{"formula": "Au2ScCaSi2", "sg": "No. 187", "xc": "r²SCAN", "optical absorption per unit volume of a small spherical particle in water between 400 and 700 nm [μm²/μm³]": 13, "optical absorption per unit volume of a small spherical particle in water between 700 and 1350 nm [μm²/μm³]": 7.8}